Simulation summary

DFT-r2SCAN run on ScMg3Pd12 (space group P4/mmm) finished: bulk modulus = 147 GPa
DFT-PBEsol run on hexagonal Sc₂InN (10-10) (space group #194) finished: work function = 3.54 eV
DFT-r2SCAN run on monoclinic YThSi₂ (001) (space group #11) finished: surface energy = 1.13 J/m²
DFT-r2SCAN run on tetragonal BaY₄Ag₅ (space group #123) finished: wavelength (dip in reflectance) = 540 nm, reflectance (dip in reflectance) = 34 %
DFT-r2SCAN run on MoWO6 (space group P4mm), -0.8% uniaxial strain along [110] finished: lattice constant a = 5.273 Å, lattice constant c = 4.032 Å, density = 5.566 g/cm³, mean distance to the nearest neighbour = 1.807 Å, shortest distance from Mo to its first shell of neighbours = 1.706 Å, longest distance from Mo to its first shell of neighbours = 1.899 Å
r2SCAN shifted to the HSE06 gap run on BaAu2O2 (space group I41/amd) finished: refractive index at long wavelengths = 2.41, electronic permittivity = 5.80, refractive index at 589 nm = 2.57, birefringence at long wavelengths = 0.000, birefringence at 589 nm = 0.021, onset of direct absorption at 1 per μm = 2.70 eV
DFT-PBEsol run on V8CrW (space group C2/m) finished: elastic Debye temperature = 361.2 K
DFT-r2SCAN run on hexagonal La₃Pt₂In₃ (space group #189) finished: states at the Fermi level = 0.65 per eV per atom
DFT-r2SCAN run on tetragonal Sc₂TiMnAu₈ (space group #139) finished: volume = 17.6 Å³ per atom
DFT-HSE06 run on hexagonal Hf₂Co₃Al (10-10) (space group #194), 8.7 Å film finished: calculated band gap = 0.00 eV
DFT-HSE06 run on monoclinic RbAcTiO₄ (space group #11) finished: calculated band gap = 5.08 eV
r2SCAN+U+rVV10 run on orthorhombic CrCl₂F (space group #71) finished: energy of formation = -1.95 eV per atom